Compound, Symmetry, Theory, Phonon contribution to the electrical resistivity at 77 K (Ziman formula) [μΩ-cm]
W2BeB, Amm2, "the Boltzmann equation for a metal (r²SCAN, scaled by Ziman's formula, with PBEsol's spin-orbit correction)", 2.06